Calculated properties

Tm$_{3}$O$_{4}$Cl [Cmcm] | r2SCAN meta-GGA | unit cell volume (32 atoms) 511.0 Å³
magnesium lead selenide (MgPbSe$_{2}$) [Pmn2$_{1}$] | HSE06 hybrid DFT | volume of the unit cell 219.1 Å³ | number of formula units Z 2
LaTeI [Pnma] | r2SCAN+D4 | cell volume V (Z = 4) 424.9 Å³
HfSi$_{4}$C$_{5}$ [I$\bar{4}$m2] | DFT (PBEsol) | unit cell volume (20 atoms) 226.6 Å³ | volume per atom 11.33 Å³
platinum indium antimonide (Pt$_{3}$InSb) [P$\bar{6}$m2] | r2SCAN+rVV10 | cell volume V (Z = 1) 94.60 Å³
indium gallium nitride (In$_{4}$GaN$_{5}$) [I$\bar{4}$] | r2SCAN meta-GGA | conventional cell volume 293.2 Å³ | number of atoms in the cell 20 | volume per atom 14.66 Å³
titanium nitride (Ti$_{3}$N) [R$\bar{3}$c] | mBEEF | cell volume (hexagonal axes) 326.0 Å³ | number of formula units Z 6
Y-Zn-Au-Al compound Y$_{2}$ZnAuAl$_{4}$ [Pm] | DFT (PBEsol) | volume of the conventional unit cell (8 atoms) 150.6 Å³
AgZn4Te4Br [Cm] | r2SCAN+rVV10 | cell volume V 568.4 Å³ | number of atoms in the cell 20
HgZn4Te5 [I-4m2] | Stillinger-Weber (force field) | volume of the unit cell (20 atoms) 587.7 Å³ | volume per atom 29.39 Å³
Co-Rh compound Co$_{3}$Rh [P6$_{3}$/mmc] | r2SCAN meta-GGA | conventional cell volume (Z = 2) 93.04 Å³
InAsTe$_{3}$ [P2$_{1}$/m] | r2SCAN+rVV10 | unit cell volume 300.9 Å³ | number of atoms in the cell 10
Hf-Cu-Sn compound HfCuSn [P6$_{3}$mc] | r2SCAN meta-GGA | volume of the conventional unit cell (Z = 2) 110.1 Å³ | volume per atom 18.35 Å³
Sr-Ag-Al-Sn compound Sr$_{6}$Ag$_{3}$AlSn$_{2}$ [C2] | MACE-MPA-0 (machine-learned potential) | conventional cell volume 812.9 Å³ | number of formula units Z 2
Mn4AlC2As [P-6m2] | MACE-MPA-0 (machine-learned potential) | volume of the conventional unit cell (Z = 1) 86.81 Å³
Hf2SnO5 [Pnma] | r2SCAN+rVV10 | conventional cell volume 415.7 Å³ | number of formula units Z 4
Zr-Zn-Cd-Ga compound Zr$_{8}$ZnCdGa$_{2}$ [P422] | DFT (PBEsol) | volume of the unit cell 241.1 Å³ | number of atoms in the cell 12
W-Ir-Co compound WIr$_{2}$Co [Ama2] | r2SCAN meta-GGA | unit cell volume (16 atoms) 218.9 Å³ | volume per atom 13.68 Å³
Pd8Bi3P [Cm] | HSE06 hybrid DFT | volume of the unit cell (24 atoms) 426.5 Å³
manganese zirconium selenide (Mn$_{2}$ZrSe$_{4}$) [P$\bar{1}$] | DFT (PBEsol) | unit cell volume (7 atoms) 140.7 Å³
lanthanum nickel germanide (LaNi$_{2}$Ge$_{2}$) [I4/mmm] | PET-OMAD-S (machine-learned potential) | unit cell volume 168.9 Å³ | number of formula units Z 2
barium calcium titanium oxide (BaCaTi$_{2}$O$_{6}$) [P4/mmm] | DFT (PBEsol) | unit-cell volume 120.0 Å³ | number of atoms in the cell 10
Sb$_{2}$Se$_{3}$ [P$\bar{3}$m1] | HSE06 hybrid DFT | cell volume V 146.4 Å³ | number of atoms in the cell 5 | volume per atom 29.29 Å³
zirconium nitride (ZrN) [P6$_{3}$/mmc] | DFT (PBEsol) | cell volume (8 atoms) 96.27 Å³